Simulation summary

amorphous In2O3–SiO2–SnO2 (60 mol% In2O3, 30.4 mol% SiO2, 9.6 mol% SnO2) by r2SCAN+rVV10 (remark: a learned potential made the glass) => electronic dielectric constant 4.02, static dielectric constant 14.1
amorphous HfO2–La2O3–Ta2O5 (76.5 mol% HfO2, 18.5 mol% La2O3, 4.9 mol% Ta2O5) by r2SCAN+rVV10 (remark: a learned potential made the glass) => electronic dielectric constant 4.26, static dielectric constant 21.4
amorphous Si23As18Te18Se41 (at.%) by r2SCAN+rVV10 (remark: a learned potential made the glass) => electronic dielectric constant 6.87, static dielectric constant 9.16
amorphous Zr50Hf42La8 oxide by r2SCAN+rVV10 (remark: a learned potential made the glass) => electronic dielectric constant 4.52, static dielectric constant 24.3
amorphous As28Ge21Te29Se22 by r2SCAN+rVV10 (remark: a learned potential made the glass) => electronic dielectric constant 11.7, static dielectric constant 17.4
amorphous As16P5Se79 by r2SCAN+rVV10 (remark: a learned potential made the glass) => electronic dielectric constant 7.70, static dielectric constant 11.8
amorphous Ga74Al26 oxide by r2SCAN+rVV10 (remark: a learned potential made the glass) => electronic dielectric constant 3.40, static dielectric constant 10.5
amorphous SnO2–ZnO–ZrO2–In2O3 (56 mol% SnO2, 32.1 mol% ZnO, 8.3 mol% ZrO2, 3.6 mol% In2O3) by r2SCAN+rVV10 (remark: a learned potential made the glass) => electronic dielectric constant 4.26, static dielectric constant 16.8
amorphous Ta2O5–BaO–TiO2–ZrO2 (35.1 mol% Ta2O5, 25.7 mol% BaO, 23 mol% TiO2, 16.2 mol% ZrO2) by r2SCAN+rVV10 (remark: a learned potential made the glass) => electronic dielectric constant 4.18, static dielectric constant 19.3
amorphous Si0.58B0.21Ca0.21O1.04N0.43 by r2SCAN+rVV10 (remark: a learned potential made the glass) => electronic dielectric constant 2.87, static dielectric constant 7.44
amorphous HfO2–ZrO2–Al2O3 (47.4 mol% HfO2, 37 mol% ZrO2, 15.6 mol% Al2O3) by r2SCAN+rVV10 (remark: a learned potential made the glass) => electronic dielectric constant 4.16, static dielectric constant 18.1
amorphous HfO2-TiO2 (molar ratio 84:16) by r2SCAN+rVV10 (remark: a learned potential made the glass) => electronic dielectric constant 4.62, static dielectric constant 21.2
amorphous As27Te29Se17S27 (at.%) by r2SCAN+rVV10 (remark: a learned potential made the glass) => electronic dielectric constant 10.2, static dielectric constant 19.7
amorphous HfO2–Al2O3 (83 mol% HfO2, 17 mol% Al2O3) by r2SCAN+rVV10 (remark: a learned potential made the glass) => electronic dielectric constant 4.03, static dielectric constant 17.0
amorphous B2O3–SiO2 (53.8 mol% B2O3, 46.2 mol% SiO2) by r2SCAN+rVV10 (remark: a learned potential made the glass) => electronic dielectric constant 2.15, static dielectric constant 3.48
amorphous H25N35Si40 (2.355 g/cc) by r2SCAN+rVV10 (remark: a learned potential made the glass) => electronic dielectric constant 4.73, static dielectric constant 8.03
amorphous SnO2–HfO2–In2O3 (82.1 mol% SnO2, 15.4 mol% HfO2, 2.6 mol% In2O3) by r2SCAN+rVV10 (remark: a learned potential made the glass) => electronic dielectric constant 4.30, static dielectric constant 14.8
amorphous Ge17Sb30Te34Se19 (at.%) by r2SCAN+rVV10 (remark: a learned potential made the glass) => electronic dielectric constant 17.7, static dielectric constant 45.1
amorphous Al2O3–SiO2–SrO (41.8 mol% Al2O3, 46.8 mol% SiO2, 11.3 mol% SrO) by r2SCAN+rVV10 (remark: a learned potential made the glass) => electronic dielectric constant 2.61, static dielectric constant 7.79
amorphous Ta2O5–TiO2–Nb2O5 (66.4 mol% Ta2O5, 27.6 mol% TiO2, 6 mol% Nb2O5) by r2SCAN+rVV10 (remark: a learned potential made the glass) => electronic dielectric constant 4.60, static dielectric constant 22.7
amorphous B60Al40 oxide by r2SCAN+rVV10 (remark: a learned potential made the glass) => electronic dielectric constant 2.43, static dielectric constant 5.28
amorphous Ta92Zr8 oxide by r2SCAN+rVV10 (remark: a learned potential made the glass) => electronic dielectric constant 4.41, static dielectric constant 21.5
amorphous Sn53Si27Ga20 oxide by r2SCAN+rVV10 (remark: a learned potential made the glass) => electronic dielectric constant 3.50, static dielectric constant 10.9
amorphous In2O3–SnO2–WO3 (40.8 mol% In2O3, 36.6 mol% SnO2, 22.5 mol% WO3) by r2SCAN+rVV10 (remark: a learned potential made the glass) => electronic dielectric constant 4.34, static dielectric constant 16.9